Simulation summary

Mn₅VO₈ (C2/m, no. 12) by r²SCAN+U => E_VBM − E_VBM(opposite spin) 0.08 eV, opposite-spin conduction band edge above the CBM 0.71 eV
In₂B₂P₃Sb (R3m, no. 160) by PET-OMAD-S (machine-learned potential) => ΔH_f 0.13 eV atom⁻¹